DFT results

At the r²SCAN level, CeZn2Ga2 in No. 139 shows a plasma energy of 4.50 eV, a √⟨v_F²⟩ of 6.08 ×10⁵ m/s, a bulk resistivity × electron mean free path of 15.6 ×10⁻¹⁶ Ω m², a minimum plasma energy ħω_p of 4.00 eV, a maximum plasma energy ħω_p of 4.74 eV and a best-axis ρλ of 14.8 ×10⁻¹⁶ Ω m².
According to HSE, v(Te) in Mg3HgTe4 in No. 215 (remark: further charges may be stable) has a (2+/0) level relative to the valence band maximum of 1.15 eV and a (2+/0) level's depth below the conduction band minimum of 0.83 eV.
At the r²SCAN+rVV10 level, La4SnSbSe2 in No. 10 shows an unscreened free-carrier plasma energy ħω_p of 3.03 eV, a first (lowest) plasmon energy of 11.69 eV, a solar-weighted absorptance of an optically thick sample of 65 %, a daylight transmittance of a 10 nm film of 44 %, a bandwidth of hyperbolic dispersion of 0.00 eV and an average interband contribution to Im(ε) in the 800–2500 nm range of 6.5.
According to HSE, Ni(Ga) in AgCd2GaS4 in No. 121 has a (0/1−) level relative to the valence band maximum of 0.68 eV and a (0/1−) level's depth below the conduction band minimum of 1.42 eV.
According to r²SCAN, recoil-free γ-ray resonance absorption by tin-119 in HfSnO4 in No. 65 has a Sn isomer shift relative to CaSnO3 or SnO2 of 0.06 mm/s, a quadrupolar splitting for Sn of -0.52 mm/s, an EFG Vzz (Sn) of 5.65 ×10²¹ V/m² and a Sn quadrupolar asymmetry parameter ηQ of 0.86.
According to PET-OMat-S (machine-learned potential), Al3PAsSb in No. 21 has a lowest q = 0 optical phonon frequency ν_opt (minus sign if imaginary) of 73.19 cm-1, an average lattice thermal conductivity at room temperature of 21.38 W m-1 K-1 and an average κL at room temperature (isotopically pure) of 21.66 W m-1 K-1.
According to r²SCAN shifted to the HSE06 gap, LuYS3 in No. 63 has a theoretical absorption edge offset above Eg of 1.10 eV, a direct absorption edge (α = 10 μm⁻¹) of 3.32 eV, an optical absorption coefficient for vertical transitions at a wavelength of 589 nm of 0.037 per μm and an ideal PCE at 0.5 μm absorber thickness (direct transitions only) of 6.2 %.
At the r²SCAN + SOC level, electron transport in Sr2ZnAs2 in No. 36 (remark: The undoped crystal's own electrons and holes change the coefficient by 10 μV/K or more up to 10¹⁸ per cm³ at 900 K, and the second set's often at heavier doping and lower temperature too. Those values hang on the gap, and on giving electrons and holes the same relaxation time. r2SCAN usually makes a gap too narrow. HSE06 gives these bands a gap of 1.12 eV) shows a thermopower at room temperature for a doping level of 1e+18 cm⁻³ of -259 uV/K, a thermopower at room temperature for a doping level of 1e+19 cm⁻³ of -102 uV/K and a thermopower at room temperature for a doping level of 1e+20 cm⁻³ of -63 uV/K.
According to HSE06+D3(BJ), HfTiSe2Te2 in P-3m1 (+1.5% uniaxial strain along [11-20]) has a lowest q = 0 optical phonon frequency ν_opt (minus sign if imaginary) of 36.01 cm-1.
At the HSE level, He hopping between interstitial positions in hexagonal lanthanum oxide in No. 164 (q = 0) (remark: The lowest form's or the saddle's largest moves, in the smaller cell and then in HSE06, add up to over 0.8 Å, so HSE06's value is less sure) shows a barrier to migration along the (0 0 1) plane of 1.06 eV.
At the r²SCAN level, LiCeZrS4 in No. 74 shows an EFG Vzz (Li) of 0.03 ×10²¹ V/m², an EFG Vzz (Zr) of -2.97 ×10²¹ V/m², a Zr quadrupolar asymmetry parameter ηQ of 0.30, a magnitude of the Zr quadrupole coupling constant of 12.7 MHz and a frequency of the uppermost Zr NQR line of 3.73 MHz.
According to r²SCAN with HSE06 band edges, Ge on B's site in BiB3O6 in Pca21 (site 4a at 0.0 0.82 0.08, in the growth that favours it most) has a formation energy at the VBM for charge state -1 of 7.12 eV.
At the r²SCAN+U+rVV10 level, C4H8N2NiO6 in No. 14 shows a distance to the convex hull of 123 meV per atom and a calculated density of 1.87 g cm⁻³.
At the HSE level, P on Si's site next to Si on N's site in beta-Si3N4 in P63/m (remark: P_Si–Si_N(-1) can rearrange into a lower defect; P_Si–Si_N can rearrange into a lower defect) shows a complex binding energy (energy cost of separating the pair) for EF = Ev + Eg/2 of 2.48 eV.
At the r²SCAN level, Ta3V3Ir2 in Pmm2 shows a real dielectric function ε1(633 nm) of -2.6 and an ε2 at 633 nm of 42.
According to r²SCAN, ZnV2O6 (zinc metavanadate) in No. 2 has a B/G of 1.91, a longitudinal sound velocity vL of 6.13 km/s, a transverse wave speed cT of 3.40 km/s, a Debye velocity of 3.79 km/s, a Debye characteristic temperature of 506 K and an amorphous limit of the lattice thermal conductivity of 1.4 W m-1 K-1.